We ran PET-OMat-S (machine-learned potential) on Fe8Sn (space group I4/mmm) and found that its unit-cell volume (Z = 2) is 217.1 Å³.

When TiTaIrCo5 (space group Pmm2) is calculated with HSE06 hybrid DFT, the unit-cell volume (Z = 1) is 94.86 Å³.

When tetragonal ZrTiAg (space group I4mm, No. 107) is calculated with PET-OMat-S (machine-learned potential), the unit-cell volume (Z = 2) is 116.5 Å³.

When V5Ga4 (space group I4/mmm) is calculated with PET-OMat-S (machine-learned potential), the unit-cell volume (Z = 2) is 257.5 Å³.